DFT results

- Cs₂Cu₃F₁₂Pd in R3̄m: r²SCAN+U cell volume (hexagonal axes, Z = 3) 860.8 Å³
- Br₆CsLiTe in P312: PBEsol+D3 volume of the conventional unit cell (Z = 1) 327.0 Å³, volume per atom 36.34 Å³
- GaNiS₄Sb in P2/m: r²SCAN+rVV10 volume of the conventional unit cell 1214 Å³, number of formula units Z 8
- MnAlO3 in P-1: GGA-PBE unit-cell volume (Z = 2) 96.51 Å³